{"formula": "triclinic YPSe3S", "sg": "P-1", "xc": "r2SCAN+rVV10 shifted to the HSE06 gap", "calculated blueshift of the absorption onset from the bandgap [eV]": 0.62, "direct optical absorption onset E_onset at 10 μm⁻¹ [eV]": 3.34, "direct contribution to the absorption coefficient at 589 nm [per μm]": 0.00, "photovoltaic efficiency limit of a 0.5 μm film from direct optical transitions [%]": 10.6}
{"formula": "Bi3SbS6", "sg": "Cmc21", "xc": "r2SCAN shifted to the HSE06 gap + SOC", "calculated blueshift of the absorption onset from the bandgap [eV]": 0.14, "direct optical absorption onset E_onset at 10 μm⁻¹ [eV]": 1.65, "direct contribution to the absorption coefficient at 589 nm [per μm]": 25, "photovoltaic efficiency limit of a 0.5 μm film from direct optical transitions [%]": 28.4}
{"formula": "monoclinic indium neptunium iodide InNpI6", "sg": "C2", "xc": "r2SCAN+rVV10 shifted to the HSE06 gap", "calculated blueshift of the absorption onset from the bandgap [eV]": 0.10, "direct optical absorption onset E_onset at 10 μm⁻¹ [eV]": 2.32, "direct contribution to the absorption coefficient at 589 nm [per μm]": 1.4, "photovoltaic efficiency limit of a 0.5 μm film from direct optical transitions [%]": 15.5}
{"formula": "orthorhombic cesium holmium telluride CsHo3Te5", "sg": "Pnma", "xc": "r2SCAN+rVV10 shifted to the HSE06 gap", "remark": "4f levels left out", "calculated blueshift of the absorption onset from the bandgap [eV]": 0.78, "direct optical absorption onset E_onset at 10 μm⁻¹ [eV]": 2.55, "direct contribution to the absorption coefficient at 589 nm [per μm]": 0.96, "photovoltaic efficiency limit of a 0.5 μm film from direct optical transitions [%]": 13.8}
{"formula": "monoclinic thallium iridium chloride TlIrCl6", "sg": "C2", "xc": "r2SCAN+rVV10 shifted to the HSE06 gap", "calculated blueshift of the absorption onset from the bandgap [eV]": 0.12, "direct optical absorption onset E_onset at 10 μm⁻¹ [eV]": 2.44, "direct contribution to the absorption coefficient at 589 nm [per μm]": 0.00, "photovoltaic efficiency limit of a 0.5 μm film from direct optical transitions [%]": 15.3}
{"formula": "tetragonal magnesium cadmium zinc selenide MgCdZn2Se4", "sg": "I-42m", "xc": "r2SCAN+rVV10 shifted to the HSE06 gap", "calculated blueshift of the absorption onset from the bandgap [eV]": 0.04, "direct optical absorption onset E_onset at 10 μm⁻¹ [eV]": 3.68, "direct contribution to the absorption coefficient at 589 nm [per μm]": 0.00, "photovoltaic efficiency limit of a 0.5 μm film from direct optical transitions [%]": 12.7}
{"formula": "triclinic calcium cobalt rhodium oxide Ca6Co3RhO12", "sg": "P-1", "xc": "r2SCAN+U shifted to the HSE06 gap", "calculated blueshift of the absorption onset from the bandgap [eV]": 0.02, "direct optical absorption onset E_onset at 10 μm⁻¹ [eV]": 1.08}
{"formula": "Na6PdP2", "sg": "R-3m", "xc": "r2SCAN shifted to the HSE06 gap", "calculated blueshift of the absorption onset from the bandgap [eV]": 0.43, "direct optical absorption onset E_onset at 10 μm⁻¹ [eV]": 1.90, "photovoltaic efficiency limit of a 0.5 μm film from direct optical transitions [%]": 19.4}
{"formula": "tetragonal ordered Cd0.5Zn0.5S", "sg": "I-42d", "xc": "r2SCAN shifted to the HSE06 gap", "calculated blueshift of the absorption onset from the bandgap [eV]": 0.04, "direct optical absorption onset E_onset at 10 μm⁻¹ [eV]": 3.82, "direct contribution to the absorption coefficient at 589 nm [per μm]": 0.00, "photovoltaic efficiency limit of a 0.5 μm film from direct optical transitions [%]": 9.8}
{"formula": "monoclinic sodium strontium plutonium selenide Na2SrPuSe4", "sg": "P2/m", "xc": "r2SCAN+rVV10 shifted to the HSE06 gap", "calculated blueshift of the absorption onset from the bandgap [eV]": 0.25, "direct optical absorption onset E_onset at 10 μm⁻¹ [eV]": 1.76, "direct contribution to the absorption coefficient at 589 nm [per μm]": 15, "photovoltaic efficiency limit of a 0.5 μm film from direct optical transitions [%]": 25.4}
{"formula": "rhombohedral HgIn4P4S", "sg": "R3m", "xc": "r2SCAN+rVV10 shifted to the HSE06 gap", "calculated blueshift of the absorption onset from the bandgap [eV]": 0.08, "direct optical absorption onset E_onset at 10 μm⁻¹ [eV]": 2.59, "direct contribution to the absorption coefficient at 589 nm [per μm]": 5.8, "photovoltaic efficiency limit of a 0.5 μm film from direct optical transitions [%]": 30.3}
{"formula": "tetragonal La2TiPdAs2O2", "sg": "P-4m2", "xc": "r2SCAN shifted to the HSE06 gap", "calculated blueshift of the absorption onset from the bandgap [eV]": 0.35, "direct optical absorption onset E_onset at 10 μm⁻¹ [eV]": 1.42, "direct contribution to the absorption coefficient at 589 nm [per μm]": 16, "photovoltaic efficiency limit of a 0.5 μm film from direct optical transitions [%]": 15.3}
{"formula": "rhombohedral cerium copper chloride CeCu2Cl6", "sg": "R3", "xc": "r2SCAN+rVV10 shifted to the HSE06 gap", "calculated blueshift of the absorption onset from the bandgap [eV]": 0.10, "direct optical absorption onset E_onset at 10 μm⁻¹ [eV]": 1.90, "direct contribution to the absorption coefficient at 589 nm [per μm]": 21, "photovoltaic efficiency limit of a 0.5 μm film from direct optical transitions [%]": 24.2}
{"formula": "HgCdTe2", "sg": "Cm", "xc": "r2SCAN+rVV10 shifted to the HSE06 gap", "calculated blueshift of the absorption onset from the bandgap [eV]": 0.04, "direct optical absorption onset E_onset at 10 μm⁻¹ [eV]": 1.98, "direct contribution to the absorption coefficient at 589 nm [per μm]": 12, "photovoltaic efficiency limit of a 0.5 μm film from direct optical transitions [%]": 23.1}
{"formula": "CoRuF6", "sg": "P1", "xc": "r2SCAN+U shifted to the HSE06 gap", "calculated blueshift of the absorption onset from the bandgap [eV]": 0.05, "direct optical absorption onset E_onset at 10 μm⁻¹ [eV]": 3.58, "direct contribution to the absorption coefficient at 589 nm [per μm]": 0.00, "photovoltaic efficiency limit of a 0.5 μm film from direct optical transitions [%]": 4.6}
{"formula": "tetragonal Cs2RuBr5Cl", "sg": "I4mm", "xc": "r2SCAN+rVV10 shifted to the HSE06 gap", "calculated blueshift of the absorption onset from the bandgap [eV]": 0.95, "direct optical absorption onset E_onset at 10 μm⁻¹ [eV]": 2.78, "direct contribution to the absorption coefficient at 589 nm [per μm]": 0.0050, "photovoltaic efficiency limit of a 0.5 μm film from direct optical transitions [%]": 7.8}
{"formula": "Sb2OSeS", "sg": "C2/m", "xc": "r2SCAN+rVV10 shifted to the HSE06 gap", "calculated blueshift of the absorption onset from the bandgap [eV]": 0.05, "direct optical absorption onset E_onset at 10 μm⁻¹ [eV]": 2.50, "direct contribution to the absorption coefficient at 589 nm [per μm]": 3.4, "photovoltaic efficiency limit of a 0.5 μm film from direct optical transitions [%]": 27.0}
{"formula": "triclinic MoSe4Br", "sg": "P-1", "xc": "r2SCAN+rVV10 shifted to the HSE06 gap", "calculated blueshift of the absorption onset from the bandgap [eV]": 0.30, "direct optical absorption onset E_onset at 10 μm⁻¹ [eV]": 2.38, "direct contribution to the absorption coefficient at 589 nm [per μm]": 1.1, "photovoltaic efficiency limit of a 0.5 μm film from direct optical transitions [%]": 18.2}
{"formula": "monoclinic potassium sodium lead oxide KNa7Pb2O7", "sg": "P21/c", "xc": "r2SCAN shifted to the HSE06 gap", "calculated blueshift of the absorption onset from the bandgap [eV]": 0.12, "direct optical absorption onset E_onset at 10 μm⁻¹ [eV]": 3.54, "direct contribution to the absorption coefficient at 589 nm [per μm]": 1.6, "photovoltaic efficiency limit of a 0.5 μm film from direct optical transitions [%]": 20.5}
{"formula": "orthorhombic strontium copper oxide SrCuO2", "sg": "Cmcm", "xc": "r2SCAN shifted to the HSE06 gap", "calculated blueshift of the absorption onset from the bandgap [eV]": 0.18, "direct optical absorption onset E_onset at 10 μm⁻¹ [eV]": 3.56, "direct contribution to the absorption coefficient at 589 nm [per μm]": 0.00, "photovoltaic efficiency limit of a 0.5 μm film from direct optical transitions [%]": 1.2}
{"formula": "tetragonal lithium uranium plutonium fluoride Li2UPuF8", "sg": "I-4", "xc": "r2SCAN+U shifted to the HSE06 gap", "calculated blueshift of the absorption onset from the bandgap [eV]": 0.00, "direct optical absorption onset E_onset at 10 μm⁻¹ [eV]": 1.62, "direct contribution to the absorption coefficient at 589 nm [per μm]": 0.00, "photovoltaic efficiency limit of a 0.5 μm film from direct optical transitions [%]": 13.2}
{"formula": "monoclinic Mn3O4F2", "sg": "Cm", "xc": "r2SCAN+U shifted to the HSE06 gap", "calculated blueshift of the absorption onset from the bandgap [eV]": 0.13, "direct optical absorption onset E_onset at 10 μm⁻¹ [eV]": 2.33, "direct contribution to the absorption coefficient at 589 nm [per μm]": 0.00, "photovoltaic efficiency limit of a 0.5 μm film from direct optical transitions [%]": 14.8}
{"formula": "monoclinic Ca6Si2NH", "sg": "P21/c", "xc": "r2SCAN shifted to the HSE06 gap", "calculated blueshift of the absorption onset from the bandgap [eV]": 0.04, "direct optical absorption onset E_onset at 10 μm⁻¹ [eV]": 1.67, "direct contribution to the absorption coefficient at 589 nm [per μm]": 24, "photovoltaic efficiency limit of a 0.5 μm film from direct optical transitions [%]": 32.5}
{"formula": "monoclinic Ba4BiAsCl2", "sg": "P2/m", "xc": "r2SCAN+rVV10 shifted to the HSE06 gap", "calculated blueshift of the absorption onset from the bandgap [eV]": 0.11, "direct optical absorption onset E_onset at 10 μm⁻¹ [eV]": 1.94, "direct contribution to the absorption coefficient at 589 nm [per μm]": 12, "photovoltaic efficiency limit of a 0.5 μm film from direct optical transitions [%]": 29.6}
{"formula": "orthorhombic barium strontium magnesium phosphide BaSrMgP2", "sg": "Cmc21", "xc": "r2SCAN+rVV10 shifted to the HSE06 gap", "calculated blueshift of the absorption onset from the bandgap [eV]": 0.30, "direct optical absorption onset E_onset at 10 μm⁻¹ [eV]": 2.60, "direct contribution to the absorption coefficient at 589 nm [per μm]": 1.8, "photovoltaic efficiency limit of a 0.5 μm film from direct optical transitions [%]": 19.1}
{"formula": "tetragonal Hf2ZrNi4Bi2Sb2", "sg": "I-42m", "xc": "r2SCAN shifted to the HSE06 gap", "calculated blueshift of the absorption onset from the bandgap [eV]": 0.72, "direct optical absorption onset E_onset at 10 μm⁻¹ [eV]": 1.60, "direct contribution to the absorption coefficient at 589 nm [per μm]": 61, "photovoltaic efficiency limit of a 0.5 μm film from direct optical transitions [%]": 10.5}
{"formula": "triclinic cesium silver chromium chloride CsAg2CrCl8", "sg": "P-1", "xc": "r2SCAN+U+rVV10 shifted to the HSE06 gap", "calculated blueshift of the absorption onset from the bandgap [eV]": 0.02, "direct optical absorption onset E_onset at 10 μm⁻¹ [eV]": 1.45, "photovoltaic efficiency limit of a 0.5 μm film from direct optical transitions [%]": 31.9}
{"formula": "monoclinic cesium yttrium plutonium sulfide Cs2YPuS4", "sg": "P2/m", "xc": "r2SCAN+rVV10 shifted to the HSE06 gap", "calculated blueshift of the absorption onset from the bandgap [eV]": 0.20, "direct optical absorption onset E_onset at 10 μm⁻¹ [eV]": 4.00, "direct contribution to the absorption coefficient at 589 nm [per μm]": 1.4, "photovoltaic efficiency limit of a 0.5 μm film from direct optical transitions [%]": 19.3}
{"formula": "rhombohedral barium mercury fluoride BaHgF6", "sg": "R-3m", "xc": "r2SCAN shifted to the HSE06 gap", "calculated blueshift of the absorption onset from the bandgap [eV]": 0.03, "direct optical absorption onset E_onset at 10 μm⁻¹ [eV]": 2.51, "direct contribution to the absorption coefficient at 589 nm [per μm]": 0.00, "photovoltaic efficiency limit of a 0.5 μm film from direct optical transitions [%]": 10.0}
{"formula": "triclinic C11H9N5S", "sg": "P-1", "xc": "r2SCAN+rVV10 shifted to the HSE06 gap", "calculated blueshift of the absorption onset from the bandgap [eV]": 0.00, "direct optical absorption onset E_onset at 10 μm⁻¹ [eV]": 2.83, "direct contribution to the absorption coefficient at 589 nm [per μm]": 0.00, "photovoltaic efficiency limit of a 0.5 μm film from direct optical transitions [%]": 10.0}
{"formula": "hexagonal La9Sb16Br3", "sg": "P63/m", "xc": "r2SCAN+rVV10 shifted to the HSE06 gap", "calculated blueshift of the absorption onset from the bandgap [eV]": 0.03, "direct optical absorption onset E_onset at 10 μm⁻¹ [eV]": 0.75, "direct contribution to the absorption coefficient at 589 nm [per μm]": 78, "photovoltaic efficiency limit of a 0.5 μm film from direct optical transitions [%]": 9.8}
{"formula": "Sn2SeS3", "sg": "Cm", "xc": "r2SCAN+rVV10 shifted to the HSE06 gap", "calculated blueshift of the absorption onset from the bandgap [eV]": 0.45, "direct optical absorption onset E_onset at 10 μm⁻¹ [eV]": 2.74, "direct contribution to the absorption coefficient at 589 nm [per μm]": 0.51, "photovoltaic efficiency limit of a 0.5 μm film from direct optical transitions [%]": 14.9}